compound & space group & system & measured & functional & result \\
\hline
Sr$_{0.5}$Ca$_{0.5}$WO$_{4}$ & I4$_{1}$/a & configurationally random alloy & - & HSE & calculated electronic band gap E$_{g}$ with SOC included 5.83 eV; calculated bowing constant of the band gap 0.03 eV \\
Na$_{4}$In$_{3}$NpS$_{8}$ & R$\bar{3}$m & - & - & r²SCAN & calculated electronic band gap E$_{g}$ with SOC included 0.00 eV \\
Mg5PdAu6 & Immm & - & - & r²SCAN & calculated electronic band gap E$_{g}$ with SOC included 0.00 eV \\
Sc$_{5}$ZrIr$_{6}$ & Immm & - & - & r²SCAN & calculated electronic band gap E$_{g}$ with SOC included 0.00 eV \\
La$_{2}$Ir$_{4}$InAs$_{3}$ & P$\bar{4}$m2 & - & - & r²SCAN & calculated electronic band gap E$_{g}$ with SOC included 0.00 eV \\
CuIn$_{0.5}$B$_{0.5}$Se$_{2}$ & I$\bar{4}$2d & configurationally random alloy & - & HSE & calculated electronic band gap E$_{g}$ with SOC included 1.43 eV \\
Sb2F13 & P-1 & - & - & r2SCAN+rVV10 & calculated electronic band gap E$_{g}$ with SOC included 0.00 eV \\
copper indium selenide (CuInSe$_{2}$) & I$\bar{4}$2d & - & band gap 1.04 eV (chalcopyrite, 300 K) & HSE & calculated band-gap energy with spin-orbit effects included 0.74 eV \\
PdPt$_{3}$Te$_{8}$ & C2/m & - & - & r2SCAN+rVV10 & calculated electronic band gap E$_{g}$ with SOC included 0.00 eV \\
HfMnRh$_{2}$ & P4/mmm & - & - & r²SCAN & calculated electronic band gap E$_{g}$ with SOC included 0.00 eV \\
Cu$_{0.375}$Ag$_{0.625}$AlSe$_{2}$ & I$\bar{4}$2d & configurationally random alloy & - & HSE & calculated electronic band gap E$_{g}$ with SOC included 2.17 eV; calculated bowing constant of the band gap 0.40 eV \\
Co$_{3}$PtN & Pm$\bar{3}$m & - & - & r²SCAN & calculated electronic band gap E$_{g}$ with SOC included 0.00 eV \\
Cu4MgNb2Te8 & I-4m2 & temperature: 600, carriers: holes, doping: 19 & - & r2SCAN's bands with HSE06's correction to the gap (with spin-orbit coupling) & calculated electronic band gap E$_{g}$ with SOC included 1.41 eV \\
ZrAu$_{4}$Zn$_{3}$ & R$\bar{3}$m & - & - & r²SCAN & calculated electronic band gap E$_{g}$ with SOC included 0.00 eV \\
Cu$_{2}$Cd$_{0.625}$Zn$_{0.375}$GeS$_{4}$ & Pmn2$_{1}$ & configurationally random alloy & - & HSE & calculated electronic band gap E$_{g}$ with SOC included 1.70 eV; calculated bowing constant of the band gap 0.02 eV \\
RhTeS$_{2}$ & R$\bar{3}$m & - & - & r²SCAN & calculated electronic band gap E$_{g}$ with SOC included 0.00 eV \\